{"compound": "Li2SiB12C", "space_group": "Ima2", "method": "HSE06", "theoretical bandgap energy [eV]": 2.9}
{"compound": "SnMn2CaO6", "space_group": "P21", "system": "temperature: 300", "method": "r2SCAN+U", "remark": "without scattering by spins", "lattice thermal conductivity along the most conductive direction at 300 K (BTE, r2SCAN+U) [W/(m K)]": 4.24, "average lattice thermal conductivity of the isotopically pure crystal at 300 K (BTE, r2SCAN+U) [W/(m K)]": 4.10, "a-axis lattice thermal conductivity κ_lat at 300 K (r2SCAN+U, phonon BTE) [W/(m K)]": 4.15, "lattice thermal conductivity along the b axis at 300 K (BTE, r2SCAN+U) [W/(m K)]": 4.10, "phonon thermal conductivity in the c direction at 300 K from the BTE with r2SCAN+U force constants [W/(m K)]": 4.03}
{"compound": "VIn3O6", "space_group": "R-3", "method": "PBEsol+U, on the structure from r2SCAN+U", "high-frequency dielectric constant": 5.30}
{"compound": "Mg(BF4)2", "space_group": "C2/m", "method": "r2SCAN+rVV10", "avg. Bader vol. (Mg) [Å3]": 4.8, "avg. Bader vol. (B) [Å3]": 1.0, "avg. Bader vol. (F) [Å3]": 14.4}